Simulation summary

With PBE+D3(BJ), we obtain for CuBiH4 (Cmmm) a cell volume (12 atoms) of 131.6 Å³. With PET-OMat-S (machine-learned potential), we obtain for L10 NiMn (P4/mmm) a conventional cell volume of 24.71 Å³ and a number of atoms in the cell of 2. Calculations on Nb2PtTe6 (C2/m, no. 12) with rVV10 yield a cell volume (Z = 2) of 508.7 Å³. With HSE06, we obtain for Pd(IO3)2 (Pbca) a volume of the unit cell (36 atoms) of 587.9 Å³. Calculations on Rh4Hf4Sb3As (P-43m, no. 215) with r²SCAN yield a cell volume of 239.1 Å³ and a number of formula units Z of 1. Calculations on CuLaGe3 (I4mm, no. 107) with r²SCAN yield a volume of the conventional unit cell of 197.0 Å³, a number of formula units Z of 2 and a volume per atom of 19.70 Å³. Calculations on TlF (thallous fluoride) (Fm-3m, no. 225) with GGA-PBEsol yield a cell volume V (Z = 4) of 168.0 Å³ and a volume per atom of 21.00 Å³. Calculations on TiLaSbO6 (P312, no. 149) with SevenNet-l3i5 (machine-learned potential) yield a unit cell volume (9 atoms) of 125.5 Å³. Calculations on ZnAs2F12 (P-1, no. 2) with rev-vdW-DF2 yield a conventional cell volume (15 atoms) of 188.5 Å³. Calculations on Li2TaNbO6 (Fm-3m) with r²SCAN yield a cell volume V of 486.6 Å³ and a number of formula units Z of 4. Calculations on cotunnite-type thorium(IV) sulfide with revPBE yield a unit cell volume of 275.5 Å³, a number of formula units Z of 4 and a volume per atom of 22.96 Å³. Calculations on Ag2PtH2 (Cmcm, no. 63) with r2SCAN+rVV10 yield a volume of the unit cell of 239.6 Å³ and a number of formula units Z of 4. Calculations on VCl3 (vanadium trichloride) (R-3, no. 148) with rVV10 (remark: not the ground state) yield a unit cell volume (hexagonal axes, 24 atoms) of 537.4 Å³. Calculations on WTeO6 (P21/c) with HSE06 yield a unit cell volume (Z = 2) of 199.8 Å³. With r2SCAN+U, we obtain for NiTlK2F6 (R-3, no. 148) a unit-cell volume (hexagonal axes) of 955.8 Å³ and a number of atoms in the cell of 60. With r²SCAN, we obtain for NbCuNa2S4 (P-42m, no. 111) a cell volume V of 262.0 Å³, a number of formula units Z of 1 and a volume per atom of 32.75 Å³. Calculations on wurtzite cadmium(II) telluride with GGA-PBE yield a cell volume (4 atoms) of 145.8 Å³. Calculations on Cd2Pb2S3Te (Pm, no. 6) with GGA-PBEsol yield a cell volume of 234.2 Å³, a number of atoms in the cell of 8 and a volume per atom of 29.28 Å³. Calculations on BiLaBa2O6 (R-3, no. 148) with TM yield a volume of the unit cell (hexagonal axes) of 511.6 Å³, a number of atoms in the cell of 30 and a volume per atom of 17.05 Å³. Calculations on In2Ga2As3Sb (P3m1, no. 156) with PET-OMat-S (machine-learned potential) yield a volume of the unit cell of 226.7 Å³ and a number of atoms in the cell of 8. With GGA-PBEsol, we obtain for AgInO (P4/mmm, no. 123) a conventional cell volume (3 atoms) of 50.97 Å³. With GFN1-xTB (tight binding), we obtain for Al6P5As (P3m1, no. 156) a conventional cell volume (Z = 1) of 257.6 Å³ and a volume per atom of 21.47 Å³. With r²SCAN, we obtain for Zn5Cu4 (I4/mmm, no. 139) a conventional cell volume of 227.3 Å³, a number of formula units Z of 2 and a volume per atom of 12.63 Å³. Calculations on PbBF10P (P1, no. 1) with r2SCAN+rVV10 yield a conventional cell volume of 158.7 Å³ and a number of atoms in the cell of 13.